According to GGA-PBE, chromium(II) orthosilicate [Fddd] has a volume of the conventional unit cell of 634.1 Å³ and a number of atoms in the cell of 56.
At the rigid-ion Morse (force field) level, ZrSi3O8 [Immm] shows a volume of the conventional unit cell of 228.7 Å³, a number of formula units Z of 2 and a volume per atom of 9.527 Å³.
At the optB88-vdW level, CuBiSe2 [R3m] shows a volume of the conventional unit cell (hexagonal axes, Z = 3) of 333.8 Å³.
At the optPBE-vdW level, Mn2Pd3Ni [C2/m] shows a volume of the conventional unit cell of 173.6 Å³ and a number of atoms in the cell of 12.
According to r²SCAN, Hf6Al7 [R-3m] has a volume of the conventional unit cell (hexagonal axes) of 708.2 Å³ and a number of formula units Z of 3.
At the r2SCAN+rVV10 level, lead hexachloroplatinate [R-3m] shows a volume of the conventional unit cell (hexagonal axes) of 637.4 Å³ and a number of formula units Z of 3.
According to AM05, PbSi3C4 [P3m1] has a volume of the conventional unit cell (Z = 1) of 98.00 Å³ and a volume per atom of 12.25 Å³.
At the MACE-MPA-0 (machine-learned potential) level, HfVCN [R3m] shows a volume of the conventional unit cell (hexagonal axes) of 126.5 Å³ and a number of formula units Z of 3.
At the SevenNet-0 (machine-learned potential) level, Sc2ZrO [Cmmm] (remark: doubtful: it relaxed to a cell whose proportions differ from the given one's by over 8%) shows a volume of the conventional unit cell of 143.5 Å³, a number of formula units Z of 2 and a volume per atom of 17.93 Å³.
At the PET-OMAD-S (machine-learned potential) level, Sc2HfZn6 [P6/mmm] shows a volume of the conventional unit cell (Z = 1) of 148.0 Å³.
According to DFT-LDA, half-Heusler MgPtSb [F-43m] has a volume of the conventional unit cell of 240.2 Å³ and a number of formula units Z of 4.
At the HSE06+D3 level, ScSb3Se4TeS [Pm] shows a volume of the conventional unit cell of 275.7 Å³ and a number of formula units Z of 1.
At the HSE level, Sc2InGaO6 [P-3m1] shows a volume of the conventional unit cell (10 atoms) of 121.3 Å³.
At the PBE+U level, Ca7MnRh2O12 [R32] shows a volume of the conventional unit cell (hexagonal axes) of 834.2 Å³, a number of atoms in the cell of 66 and a volume per atom of 12.64 Å³.
According to r²SCAN, TiNb6Pt [Amm2] has a volume of the conventional unit cell (16 atoms) of 276.3 Å³.
At the r²SCAN level, D022 vanadium trialuminide shows a volume of the conventional unit cell (Z = 2) of 115.5 Å³ and a volume per atom of 14.44 Å³.
At the optB88-vdW level, YRhAuCu [Pmmm] shows a volume of the conventional unit cell (4 atoms) of 69.22 Å³ and a volume per atom of 17.30 Å³.
At the PBE+D3 level, KH [Fm-3m] shows a volume of the conventional unit cell (Z = 4) of 179.5 Å³.
At the GGA-PBE level, Ba3BeO3Te [R-3c] shows a volume of the conventional unit cell (hexagonal axes, 48 atoms) of 1138 Å³ and a volume per atom of 23.70 Å³.
According to r²SCAN, Sr3Cr2O8 [R-3m] has a volume of the conventional unit cell (hexagonal axes, 39 atoms) of 543.9 Å³.
At the r²SCAN level, In2SnGeS4 [P2/m] shows a volume of the conventional unit cell of 177.5 Å³ and a number of formula units Z of 1.
At the rev-vdW-DF2 level, AlBN2 [Pmm2] shows a volume of the conventional unit cell of 157.8 Å³ and a number of formula units Z of 4.
According to GGA-PBEsol, silicon-III has a volume of the conventional unit cell of 289.3 Å³, a number of atoms in the cell of 16 and a volume per atom of 18.08 Å³.
At the r²SCAN level, Na2Hf8(CN2)5N8 [R-3m] shows a volume of the conventional unit cell (hexagonal axes, Z = 3) of 1230 Å³.
According to SevenNet-l3i5 (machine-learned potential), CSi2O6 [C222] has a volume of the conventional unit cell of 212.9 Å³ and a number of atoms in the cell of 18.
According to r²SCAN, VPS [Pmn21] has a volume of the conventional unit cell of 99.06 Å³ and a number of formula units Z of 2.
At the HSE06+D3 level, lead(II) oxide [Pmn21] shows a volume of the conventional unit cell (4 atoms) of 72.52 Å³.
At the PBE+D3(BJ) level, PbSiBr6 [C2] shows a volume of the conventional unit cell (16 atoms) of 523.3 Å³.
According to GGA-PBEsol, Rb2TaSBr5 [I4mm] has a volume of the conventional unit cell of 563.3 Å³ and a number of atoms in the cell of 18.
According to r²SCAN, KLiTiF6 [P312] has a volume of the conventional unit cell (Z = 1) of 132.8 Å³ and a volume per atom of 14.75 Å³.
According to optB88-vdW, AlGa2N3 [Fmm2] has a volume of the conventional unit cell of 319.1 Å³ and a number of atoms in the cell of 24.
At the r²SCAN level, Ti2RhCu2Ge2Si2 [Cmcm] shows a volume of the conventional unit cell (36 atoms) of 511.2 Å³ and a volume per atom of 14.20 Å³.